First-principles data

A Mo-for-Ru substitution (Mo(Ru)) in C2MnRuY in I-4m2 (on 1 of 5 sublattice sites) was studied in DFT (r2SCAN) (remark: doubtful: it relaxed to a cell whose proportions differ from the given one's by over 8%), where its substitution energy equals 0.20 eV.

A Sc-for-Sn substitution (Sc(Sn)) in O4Sn2Ti in P42/mbc (on 1 of 8 sublattice sites) was studied in DFT (r2SCAN) (remark: doubtful: it includes the strain energy of another functional's geometry), where its substitution energy equals -3.31 eV.

A Cd-for-In substitution (Cd(In)) in Cu2InNi in P4/mmm (on 1 of 8 sublattice sites) was studied in optB88-vdW (remark: doubtful: it includes the strain energy of another functional's geometry), where its substitution energy equals 0.00 eV.

A Ta-for-Bi substitution (Ta(Bi)) in BiO2Y2 in I4/mmm (on 1 of 5 sublattice sites) was studied in hybrid DFT (HSE06), where its substitution energy equals 4.64 eV.

Within r2SCAN+rVV10, a Rh-for-Si substitution (Rh(Si)) in thortveitite-type yttrium disilicate (on 1 of 6 sublattice sites) is found to have a substitution energy of 9.59 eV.

Within MS0, a Se-for-P substitution (Se(P)) in a sheet of AlLiP2S6 (on 1 of 8 sublattice sites) (remark: doubtful: it includes the strain energy of another functional's geometry) is found to have a substitution energy of 3.39 eV.

In substituting for Ga (site 2 of 3) in Zr2RuGa8 in P4/mmm (1 in 32) was studied in DFT (PBEsol), where its substitution energy equals 0.44 eV.

S substituting for Te (3-fold site) in RuFeTe4 in P2/m (1 in 16) was studied in DFT (PBEsol), where its substitution energy equals 0.21 eV.

As substituting for N in La3AlN in R-3m (1 in 7) was studied in DFT (r2SCAN) (remark: doubtful), where its substitution energy equals 2.07 eV.

An Ag-for-Cu substitution (Ag(Cu)) in CuLa3S7Sn in P63 (on 1 of 4 sublattice sites) was studied in r2SCAN+SOC (remark: doubtful: it includes the strain energy of another functional's geometry), where its substitution energy equals 0.44 eV.

A W-for-Nb substitution (W(Nb)) in Nb2PdS6 in C2/m (on 1 of 6 sublattice sites) was studied in DFT-LDA (remark: doubtful: it includes the strain energy of another functional's geometry), where its substitution energy equals 1.31 eV.

An Al-for-Sn substitution (Al(Sn)) (site 3 of 3) in Ge5Sn3 in Cm (on 1 of 12 sublattice sites) was studied in LAK (remark: doubtful: it includes the strain energy of another functional's geometry), where its substitution energy equals 0.09 eV.

Within DFT (r2SCAN), an Al-for-Fe substitution (Al(Fe)) in FeGeMn in Pmmn (on 1 of 8 sublattice sites) is found to have a substitution energy of 0.63 eV.

Within SevenNet-l3i5 (machine-learned potential), a Br-for-S substitution (Br(S)) (site 1 of 3) in wurtz-stannite copper cadmium tin sulfide (on 1 of 16 sublattice sites) is found to have a substitution energy of 0.10 eV.

Within PBEsol+D3(BJ), a Pb-for-Si substitution (Pb(Si)) (site 8 of 9) in GeSi9Sn6 in Cm (on 1 of 27 sublattice sites) (remark: doubtful: it includes the strain energy of another functional's geometry) is found to have a substitution energy of 0.49 eV.

A Ta-for-Y substitution (Ta(Y)) in P3Pd6Y2 in P31m (on 1 of 6 sublattice sites) was studied in DFT (PBEsol), where its substitution energy equals 3.56 eV.

A La-for-Pr substitution (La(Pr)) in NaCl-type praseodymium monoxide (on 1 of 16 sublattice sites) was studied in SevenNet-0 (machine-learned potential), where its substitution energy equals -0.24 eV.

A Zr-for-Y substitution (Zr(Y)) in La2Lu2O9Y2 in P-3m1 (on 1 of 6 sublattice sites) was studied in DFT (PBEsol), where its substitution energy equals 1.72 eV.

A Ti-for-Al substitution (Ti(Al)) in YAP (yttrium orthoaluminate) (on 1 of 8 sublattice sites) was studied in hybrid DFT (HSE06), where its substitution energy equals 0.50 eV.

An Al-for-Sn substitution (Al(Sn)) in AuInSn in P42/mmc (on 1 of 8 sublattice sites) was studied in DFT (PBEsol) (remark: doubtful), where its substitution energy equals -0.10 eV.

A F-for-O substitution (F(O)) (next to 1 Cu and 1 Mo) in copper molybdate-III (on 1 of 16 sublattice sites) was studied in DFT (r2SCAN) (remark: not the ground state), where its substitution energy equals -1.09 eV.

Within DFT (r2SCAN), a Te-for-Se substitution (Te(Se)) (next to 3 Cd and 1 Ga) in AgCd2GaS2Se2 in Cm (on 1 of 8 sublattice sites) is found to have a substitution energy of 0.69 eV.

Within DFT (r2SCAN), a Cu-for-Zn substitution (Cu(Zn)) (site 4 of 4) in Hg3Te7Zn4 in Cm (on 1 of 12 sublattice sites) is found to have a substitution energy of 1.11 eV.

A Cd-for-Zn substitution (Cd(Zn)) in Au3Zn in P-6m2 (on 1 of 9 sublattice sites) was studied in hybrid DFT (HSE06) (remark: doubtful: it includes the strain energy of another functional's geometry), where its substitution energy equals 0.32 eV.

A Ge-for-Si substitution (Ge(Si)) in CoRhSi2Sr in I-4m2 (on 1 of 10 sublattice sites) was studied in rVV10 (remark: doubtful: it includes the strain energy of another functional's geometry), where its substitution energy equals 0.28 eV.

An In-for-B substitution (In(B)) (3-fold site) in alpha-lanthanum metaborate (on 1 of 12 sublattice sites) was studied in DFT-LDA (remark: doubtful: it includes the strain energy of another functional's geometry), where its substitution energy equals 4.56 eV.

W substituting for Ir (site 1 of 2) in TaIr in Pmma (1 in 12) was studied in BLYP (remark: doubtful: it includes the strain energy of another functional's geometry), where its substitution energy equals 1.69 eV.

Within DFT (r2SCAN), an Au-for-Cu substitution (Au(Cu)) (site 1 of 2) in Cu6GaZn in P-6m2 (on 1 of 18 sublattice sites) is found to have a substitution energy of 0.04 eV.

A Mg-for-Zn substitution (Mg(Zn)) in zinc silicate-II (on 1 of 8 sublattice sites) was studied in PET-OMat-S (machine-learned potential), where its substitution energy equals -2.66 eV.

Within DFT (r2SCAN), Ru substituting for Co in CoPtGe2 in P21/m (1 in 8) is found to have a substitution energy of -0.17 eV.

A Fe-for-Se substitution (Fe(Se)) (site 1 of 2) in 3R-indium monoselenide (on 1 of 14 sublattice sites) was studied in r2SCAN+rVV10, where its substitution energy equals 4.16 eV.

A Bi-for-Mg substitution (Bi(Mg)) (next to 2 S and 2 Te) in Mg3S2Te4Zn3 in P1 (on 1 of 9 sublattice sites) was studied in hybrid DFT (HSE06), where its substitution energy equals 3.37 eV.